First-principles data

| Compound | Symmetry | Method | Remark | Result |
|---|---|---|---|---|
| tetragonal Pt$_3$AuZn$_4$ | #123 | r2SCAN | metallic, and in good metals electrons carry most of the heat | electronic heat conductivity λ$_e$ at 300 K by the Wiedemann–Franz–Lorenz law 110 W/m·K; ratio of bulk to shear moduli (K/G) 3.23; longitudinal elastic wave velocity (v$_l$) 4.07 km/s; S-wave velocity V$_S$ 1.91 km/s; mean sound velocity v$_m$ 2.15 km/s; Debye characteristic temperature 262 K; minimum phonon thermal conductivity 0.74 W/m·K |
| hexagonal Y$_3$RhIn$_5$ | #189 | r2SCAN | metallic, and in good metals electrons carry most of the heat | electronic heat conductivity λ$_e$ at 300 K by the Wiedemann–Franz–Lorenz law 27 W/m·K; ratio of bulk to shear moduli (K/G) 1.62; longitudinal elastic wave velocity (v$_l$) 4.38 km/s; S-wave velocity V$_S$ 2.55 km/s; mean sound velocity v$_m$ 2.83 km/s; Debye characteristic temperature 292 K; minimum phonon thermal conductivity 0.63 W/m·K |
| BaPdPtSb2 | I4/mmm | r2SCAN+rVV10 | metallic, and in good metals electrons carry most of the heat | charge-carrier thermal conductivity LσT at 300 K calculated with r²SCAN 20 W/m·K; ratio of bulk to shear moduli (K/G) 2.46; longitudinal elastic wave velocity (v$_l$) 3.83 km/s; S-wave velocity V$_S$ 1.97 km/s; mean sound velocity v$_m$ 2.21 km/s; Debye characteristic temperature 227 K; minimum phonon thermal conductivity 0.52 W/m·K |
| InCu2Dy | Fm-3m | r2SCAN | metallic, and in good metals electrons carry most of the heat | electronic heat conductivity λ$_e$ at 300 K by the Wiedemann–Franz–Lorenz law 44 W/m·K; ratio of bulk to shear moduli (K/G) 2.16; longitudinal elastic wave velocity (v$_l$) 4.07 km/s; S-wave velocity V$_S$ 2.18 km/s; mean sound velocity v$_m$ 2.43 km/s; Debye characteristic temperature 278 K; minimum phonon thermal conductivity 0.69 W/m·K |
| orthorhombic NiCuAuZn | #47 | r2SCAN | metallic, and in good metals electrons carry most of the heat | electronic heat conductivity λ$_e$ at 300 K by the Wiedemann–Franz–Lorenz law 140 W/m·K; ratio of bulk to shear moduli (K/G) 2.62; longitudinal elastic wave velocity (v$_l$) 4.53 km/s; S-wave velocity V$_S$ 2.28 km/s; mean sound velocity v$_m$ 2.56 km/s; Debye characteristic temperature 323 K; minimum phonon thermal conductivity 0.91 W/m·K |
| rhombohedral Sr$_2$RhGe | #160 | r2SCAN+rVV10 | metallic, and in good metals electrons carry most of the heat | charge-carrier thermal conductivity LσT at 300 K calculated with r²SCAN 21 W/m·K; ratio of bulk to shear moduli (K/G) 3.14; longitudinal elastic wave velocity (v$_l$) 3.09 km/s; S-wave velocity V$_S$ 1.46 km/s; mean sound velocity v$_m$ 1.64 km/s; Debye characteristic temperature 153 K; minimum phonon thermal conductivity 0.33 W/m·K |
| AuCrTe4 | P2/m | r2SCAN+rVV10 | metallic, and in good metals electrons carry most of the heat | electronic thermal conductivity at 300 K from the Wiedemann–Franz law (PBEsol) 7.3 W/m·K; ratio of bulk to shear moduli (K/G) 1.46; longitudinal elastic wave velocity (v$_l$) 3.08 km/s; S-wave velocity V$_S$ 1.84 km/s; mean sound velocity v$_m$ 2.04 km/s; Debye characteristic temperature 201 K; minimum phonon thermal conductivity 0.41 W/m·K |
| trigonal Ti$_2$Nb$_3$Mo$_4$ | #164 | r2SCAN | metallic, and in good metals electrons carry most of the heat | electronic heat conductivity λ$_e$ at 300 K by the Wiedemann–Franz–Lorenz law 24 W/m·K; ratio of bulk to shear moduli (K/G) 4.34; longitudinal elastic wave velocity (v$_l$) 5.44 km/s; S-wave velocity V$_S$ 2.29 km/s; mean sound velocity v$_m$ 2.58 km/s; Debye characteristic temperature 303 K; minimum phonon thermal conductivity 0.86 W/m·K |